First-principles data

## CaMg12V5O18 (space group Cm)
r2SCAN+U results
modulus of rigidity: 122 GPa
elastic modulus: 293 GPa

## VTc (space group Pm-3m)
r²SCAN results
modulus of rigidity: 137 GPa
elastic modulus: 352 GPa
Poisson's ratio: 0.29
mass per unit volume: 9.10 g/cc
bulk modulus B: 273 GPa
universal anisotropy factor AU: 0.41